Computed values

When rhombohedral lithium plutonium zirconium sulfide Li4Pu3ZrS8 (space group R-3m, rhombohedral) is calculated with DFT-r2SCAN, the site-resolved magnetic moment (Pu) is 4.82 μ_B and the site-resolved magnetic moment (Zr) is 0.22 μ_B. When monoclinic hafnium copper germanide Hf4CuGe4 (space group C2/m, monoclinic) is calculated with DFT-r2SCAN, the avg. Bader charge (Hf) is 1.40 e, the avg. Bader charge (Cu) is -0.39 e and the avg. Bader charge (Ge) is -1.30 e. We ran r²SCAN+D3(BJ) on triclinic In2SnSi3O11 (space group P1, triclinic) and found that its cell volume per atom is 14 A^3/atom. When the (001) surface of PbS3 (space group P21/m) (ending in S over S and S, from the bulk band edges) is calculated with DFT-HSE06, the conduction band minimum below the vacuum level is 4.5 eV. We ran r²SCAN+rVV10 on Hf0.6La0.4O1.377N0.282 glass (remark: a learned potential made the glass; this method failed its lab check; its conductivities tend to be low) and found that its AF thermal conductivity at 300 K is 0.766 W/m·K and its thermal diffusivity (300 K) is 0.332 mm²/s. When Zn2(TeO3)F2 (space group Pnma) is calculated with DFT-r2SCAN, the E_g (r2SCAN, no SOC) is 4.35 eV. When monoclinic MoAs2S (space group C2/m, monoclinic) is calculated with DFT-r2SCAN, the ε_2^inter(3 eV) is 12 and the ε_2^inter(5 eV) is 12. We ran r²SCAN+rVV10 with HSE06 band edges on Fm-3m K2Te(110) on Fd-3m MgAl2O4(110) and found that its valence band offset E_v(film) − E_v(substrate) is 1.98 eV and its conduction band offset E_c(film) − E_c(substrate) is -2.51 eV. When R-3 CrCl3(0001) grown on Cm InGa3N4(010) [wurtzite (11-20)] is calculated with r²SCAN+rVV10, the work of separation per unit area is 0.29 J/m2, the shortest distance across the interface is 3.02 Å and the interface dipole is -0.19 eV. When tetragonal Y-Pd-In compound Y2PdIn8 (space group P4/mmm, tetragonal) is calculated with DFT-r2SCAN, the occupation n_4d per Y atom is 2.4, the occupied Y 4d band center relative to the Fermi level is -2.35 eV, the occupation n_4d per Pd atom is 9.3, the occupied Pd 4d band center relative to the Fermi level is -3.77 eV, the occupation n_5s per In atom is 1.1 and the occupied In 5s band center relative to the Fermi level is -5.74 eV. We ran DFT-r2SCAN on La2CoSn4 (space group Amm2) and found that its cell volume per atom is 27 A^3/atom. We ran r²SCAN+rVV10+SOC on MgSbO2F (space group P21/m) (-1% uniaxial strain along [001]) and found that its cell volume per atom is 13 A^3/atom. When Sr2Cu2FeAlO7 (space group Ima2) is calculated with r²SCAN+U, the m_e* (DOS) is 9.8 m0, the N_c at 300 K is 7.7e+20 per cm³, the ΔE to next CB (same spin) is 0.00 eV, the hole effective mass is 4.3 m0, the hole density-of-states effective mass is 8.5 m0 and the VB effective density of states at 300 K is 6.2e+20 per cm³. When scheelite calcium tungstate (uniaxial strain ε = +3% along [001]) is calculated with DFT-PBEsol, the lowest optical phonon frequency at Γ (imaginary shown as negative) is 70.63 1/cm. We ran BEEF-vdW on trigonal hafnium niobium ruthenium nitride HfNbRuN3 (space group P312, trigonal) and found that its ΔE_f is -0.7 eV/atom. We ran DFT-r2SCAN on rhombohedral nickel aluminum silicide Ni4Al3Si (space group R3, rhombohedral) and found that its lightness in the CIE L*a*b* color space is 76, its CIELAB a* is -4, its b* (CIELAB color) is -2 and its metric chroma C*_ab is 5. When tetragonal strontium chromium rhodium phosphide SrCrRhP2 (space group I-4m2, tetragonal) is calculated with r²SCAN + spin-orbit coupling, the orbital magnetic moment of phosphorus with spins along c is 0.002 μ_B and the orbital moment of P for a-axis magnetisation is 0.002 μ_B. We ran r²SCAN+rVV10 on triclinic C7H7NO3S (space group P-1, triclinic) and found that its stiffness coefficient c44 is 5.4 GPa, its stiffness coefficient c55 is 12.0 GPa, its stiffness coefficient c66 is 6.8 GPa, its stiffness coefficient c14 is 2.2 GPa, its stiffness coefficient c15 is 2.5 GPa and its stiffness coefficient c16 is 6.3 GPa. We ran DFT-r2SCAN on Ag2Cr3SbS8 (space group R-3m) and found that its vibrational Helmholtz free energy at 50 K is 41 meV per atom, its vibrational Helmholtz free energy at 100 K is 38 meV per atom, its vibrational Helmholtz free energy at 200 K is 24 meV per atom, its vibrational Helmholtz free energy at 298 K is -1 meV per atom, its vibrational Helmholtz free energy at 600 K is -116 meV per atom and its vibrational Helmholtz free energy at 1000 K is -328 meV per atom. We ran r²SCAN+rVV10 on rhombohedral mercury tin bromide Hg2SnBr2 (space group R-3m, rhombohedral) and found that its Br 4p-band center vs. VBM (occupied states) is -3.72 eV. We ran DFT-r2SCAN on tetragonal Si2BAs (space group I-42d, tetragonal) (600 K) and found that its a-axis κ_ph within one 100 nm crystallite is 15 W/m·K, its phonon thermal conductivity in the b direction inside one 100 nm grain is 15 W/m·K and its lattice thermal conductivity along the c axis within a single 100 nm grain is 13 W/m·K. When PdSb3 (space group Im-3) is calculated with r²SCAN+rVV10, the bulk modulus K is 80 GPa. We ran r²SCAN+U on monoclinic niobium vanadium oxide NbV2O6 (space group P21, monoclinic) and found that its mass density is 5.02 g/cm^3 and its E_compound − E_competing phases is 6 meV per atom. When a (110) slab of B2 TiCo is calculated with RPBE (remark: on (110), next to Co and Ti), the final-state energy E_FS for H2O dissociation (adjacent fragments, RPBE) is -2.12 eV. We ran r²SCAN+rVV10 with HSE06 band edges on a Fm-3m Au(100)/P4mm BaTiO3(100) Schottky contact (remark: this method failed a lab check: a barrier's change between two metals on one substrate) and found that its Φ_Bn is 0.156 eV and its Φ_Bp is 3.13 eV. When monoclinic bismuth hafnium selenide BiHfSe (space group C2/m, monoclinic) is calculated with r²SCAN+rVV10, the ΔE_f is -0.8 eV/atom. When triclinic cobalt vanadium oxide CoV3O8 (space group P1, triclinic) is calculated with r²SCAN+U, the ⟨V_Bader⟩(Co) is 9.1 Å^3, the ⟨V_Bader⟩(V) is 6.7 Å^3 and the ⟨V_Bader⟩(O) is 13.4 Å^3. When tetragonal calcium magnesium indium oxide CaMg2InO (space group P4/mmm, tetragonal) is calculated with DFT-PBEsol, the near-Fermi-level density of states (DOS, window half-width ≈ 0.4 eV) is 0.327 states/eV per atom, the highest Gamma-point phonon wavenumber of the calculated cell is 342.0 1/cm, the G_H is 32.26 GPa, the VRH Young's modulus is 82.64 GPa and the Poisson's ratio (Hill) is 0.281. We ran r²SCAN shifted to the HSE06 gap on monoclinic cesium barium cadmium oxide Cs2BaCd2O4 (space group C2/m, monoclinic) and found that its n_∞ is 1.90, its electronic dielectric constant is 3.62, its real refractive index (589 nm) is 1.97, its double refraction at long wavelengths is 0.142, its birefringence at 589 nm is 0.166 and its Abbe number is 16. We ran r²SCAN+rVV10 on triclinic C10H18MgN12O6 (space group P-1, triclinic) and found that its stiffness coefficient c44 is 4.1 GPa, its stiffness coefficient c55 is 22.1 GPa, its stiffness coefficient c66 is 12.0 GPa, its stiffness coefficient c14 is 1.0 GPa, its stiffness coefficient c15 is -6.5 GPa and its stiffness coefficient c16 is 19.6 GPa. We ran HSE06 + spin-orbit coupling on the GaAs–ZnSe heterointerface, coherently strained to (110)-oriented GaAs (remark: this method failed a lab check: barrier for electrons) and found that its conduction band offset E_c(second layer) − E_c(first layer) is 0.068 eV. Measurements on the interface of ZnSe with GaAs find a conduction band offset of 0.75 eV (in size, (001) face, ZnSe on GaAs(001), Se-rich interface, photoemission). When an interstitial copper atom (Cu(i)) in beta-potassium carbonate is calculated with r²SCAN with HSE06 band edges, the E_ZPL (hole capture, initial charge -1) is 3.55 eV, the Franck–Condon relaxation energy on hole trapping by the -1 charge state is 1.28 eV, the average phonon energy ⟨ħω⟩ for hole trapping at a defect of charge -1 is 38 meV, the lower limit on the Huang–Rhys factor for hole capture by a center of charge -1 is 33.7, the crossing-point barrier for nonradiative multiphonon hole capture by the center in charge state -1 is 1.01 eV and the PL band maximum ħω_max for radiative capture of a VBM hole in charge state -1 is 2.27 eV.